{"compound": "CdMg3ZnS2Te3", "space_group": "No. 8", "method": "r2SCAN", "lowest zone-center optical phonon frequency (negative if imaginary) [cm^-1]": 46.15, "mean electronic dielectric constant ε_∞": 5.418, "orientationally averaged refractive index in the long-wavelength limit": 2.328}
{"compound": "L12 TiPt3", "space_group": "Pm-3m", "system": "+2% uniaxial strain along [111], other dimensions held", "method": "PBEsol", "lowest zone-center optical phonon frequency (negative if imaginary) [cm^-1]": 92.25}
{"compound": "Pb2CaMoO6", "space_group": "No. 12", "system": "on the lattice of Ba2CaMoO6", "method": "r2SCAN", "lowest zone-center optical phonon frequency (negative if imaginary) [cm^-1]": -46.72}
{"compound": "Ti3S3Se2Te", "space_group": "No. 146", "system": "+3.6% uniaxial strain along [0001]", "method": "r2SCAN+D3(BJ)", "lowest zone-center optical phonon frequency (negative if imaginary) [cm^-1]": 100.8}
{"compound": "ZnMnF6", "space_group": "No. 149", "method": "PBEsol", "lowest zone-center optical phonon frequency (negative if imaginary) [cm^-1]": 125.5}
{"compound": "AgCu2AsTe4", "space_group": "No. 121", "method": "r2SCAN", "lowest zone-center optical phonon frequency (negative if imaginary) [cm^-1]": 36.23}
{"compound": "Si2S3O", "space_group": "No. 5", "method": "HSE06", "lowest zone-center optical phonon frequency (negative if imaginary) [cm^-1]": 102.2}
{"compound": "full-Heusler TiFe2Si", "method": "LDA", "lowest zone-center optical phonon frequency (negative if imaginary) [cm^-1]": 303.5}
{"compound": "YScAu2Ge2", "space_group": "P3m1", "system": "+1.6% biaxial strain in the (0001) plane", "method": "r2SCAN", "lowest zone-center optical phonon frequency (negative if imaginary) [cm^-1]": 67.24}
{"compound": "MoMnAl", "space_group": "No. 107", "method": "HISS", "lowest zone-center optical phonon frequency (negative if imaginary) [cm^-1]": 258.5}
{"compound": "K4H3F", "space_group": "No. 139", "method": "PBEsol", "lowest zone-center optical phonon frequency (negative if imaginary) [cm^-1]": 88.85, "mean electronic dielectric constant ε_∞": 2.618, "orientationally averaged refractive index in the long-wavelength limit": 1.618, "birefringence (n_e − n_o)": -0.003}
{"compound": "AgLaO2", "space_group": "No. 194", "method": "r2SCAN+D4", "lowest zone-center optical phonon frequency (negative if imaginary) [cm^-1]": -48.06, "mean electronic dielectric constant ε_∞": 5.197, "orientationally averaged refractive index in the long-wavelength limit": 2.280, "birefringence (n_e − n_o)": -0.106}
{"compound": "In6As5N", "space_group": "No. 157", "system": "+1% biaxial strain in the (10-10) plane", "method": "PBEsol", "lowest zone-center optical phonon frequency (negative if imaginary) [cm^-1]": 42.73}
{"compound": "Mg2CdBN3", "space_group": "No. 194", "method": "r2SCAN", "lowest zone-center optical phonon frequency (negative if imaginary) [cm^-1]": 38.02}
{"compound": "CaY4", "space_group": "I4/m", "method": "PBEsol", "lowest zone-center optical phonon frequency (negative if imaginary) [cm^-1]": 89.69, "phonon-limited basal-plane resistivity at 300 K [μΩ cm]": 72.46, "phonon-limited electrical resistivity ρ_c at 300 K [μΩ cm]": 44.40, "electron-phonon coupling parameter": 0.515, "electron mean free path (EMFP) at 300 K [nm]": 2.389}
{"compound": "AsSAt", "space_group": "P21/m", "method": "PET-MAD-S 1.6 (machine-learned potential)", "remark": "doubtful: it relaxed to a cell whose proportions differ from the given one's by over 8%", "lowest zone-center optical phonon frequency (negative if imaginary) [cm^-1]": -87.93}